formula	symmetry	system	functional	result	experimental value
LiBiSe<sub>2</sub>	P-3m1	-	r²SCAN+rVV10, quasi-harmonic to first order, at constant pressure, with the electrons' part, if any	r2SCAN isobaric heat capacity at room temperature 101.6 J/(mol K)	-
Ni<sub>5</sub>Te	P-62m	-	r2SCAN	E<sub>hull</sub> 152 meV atom⁻¹; cohesive energy 4.17 eV atom⁻¹; D(E<sub>F</sub>) 0.92 per eV per atom; bare Sommerfeld coefficient 13.02 mJ/(mol K²); crystal density 9.78 g/cc; formation energy with SOC 0.091 eV atom⁻¹	-
RhNiCu<sub>2</sub> (1 0 0) surface	I-4m2	3.6 Å thick film	PBEsol+DMFT	Sommerfeld coefficient γ 42.96 mJ/(mol K²)	-
Ni3Si2	Pnma	-	r2SCAN	E<sub>hull</sub> 41 meV atom⁻¹; cohesive energy 5.13 eV atom⁻¹; D(E<sub>F</sub>) 0.51 per eV per atom; bare Sommerfeld coefficient 6.05 mJ/(mol K²); crystal density 6.69 g/cc	Ni3Si2 (orthorhombic, Cmc21): density = 6.71 g/cm³ (calculated from X-ray lattice constants)